Simulation summary

GGA-PBEsol predicts that TaNbPt3 [P4mm] has an average DOS within approximately ±0.2 eV of the Fermi level of 0.562 states/eV per atom.

LDA predicts that ZrFe2Si2 [I4/mmm] has an average DOS within approximately ±0.2 eV of the Fermi level of 0.810 states/eV per atom.

SCAN predicts that Rh3ScB [Pm-3m] has an average DOS within approximately ±0.2 eV of the Fermi level of 0.605 states/eV per atom.

rVV10 gives Zr2SiAsTe2 [P-4m2] (biaxial ε∥ = +0.75%, (001) plane) an average DOS within approximately ±0.2 eV of the Fermi level of 0.267 states/eV per atom, a ΔE vs. the undeformed cell of 1.221 meV per atom and a half-trace of the in-plane stress tensor (compression negative) of 1.122 GPa.